First-principles data

LDA predicts that pyrite-type platinum diarsenide has a unit cell volume of 210.2 Å³ and a number of formula units Z of 4. r2SCAN+U gives wilhelmkleinite (ZnFe2(AsO4)2(OH)2) a cell volume V of 376.0 Å³ and a number of formula units Z of 2. r2SCAN gives Ag3In2GaO6 (C2/m, monoclinic) a volume of the conventional unit cell (Z = 2) of 331.7 Å³ and a volume per atom of 13.82 Å³. r2SCAN+rVV10 predicts that NaAlGe2Si (P3m1, trigonal) has a unit-cell volume (Z = 1) of 106.1 Å³. optB88-vdW predicts that CsVN2 (Fd-3m, cubic) has a unit cell volume (32 atoms) of 587.9 Å³. r2SCAN gives AgInS2 (Pna21) a cell volume V (16 atoms) of 394.4 Å³ and a volume per atom of 24.65 Å³. LDA gives Ru2Ga2Ge (P-3m1, trigonal) a unit cell volume of 75.49 Å³ and a number of atoms in the cell of 5. PBEsol predicts that AlTaTe (P4/nmm, tetragonal) has a unit cell volume of 115.9 Å³ and a number of atoms in the cell of 6. WC predicts that Al3GaN4 (P-43m, cubic) has a unit cell volume of 86.32 Å³ and a number of formula units Z of 1. r2SCAN predicts that Ca2SnTe3 (P-3m1) has a cell volume of 197.2 Å³ and a number of formula units Z of 1. vdW-DF-cx predicts that MgSc3C (Pm-3m, cubic) has a unit cell volume of 96.28 Å³, a number of atoms in the cell of 5 and a volume per atom of 19.26 Å³. r2SCAN predicts that inverse spinel Zn2SnO4 (Imma) has a unit cell volume of 324.2 Å³, a number of atoms in the cell of 28 and a volume per atom of 11.58 Å³. rVV10 predicts that Y3H3I2ClBr3 (Cm, monoclinic) has a unit cell volume (Z = 2) of 572.2 Å³. r2SCAN+U gives Mg4NiO5 (Ama2, orthorhombic) a unit cell volume (160 atoms) of 1509 Å³ and a volume per atom of 9.430 Å³. r2SCAN gives Ti2VSi2Ge (Cmmm, orthorhombic) a volume of the conventional unit cell of 171.5 Å³ and a number of atoms in the cell of 12. SevenNet-l3i5 (machine-learned potential) gives CoAg3Cu2Sn6 (P-3m1) a unit cell volume of 253.3 Å³, a number of atoms in the cell of 12 and a volume per atom of 21.11 Å³.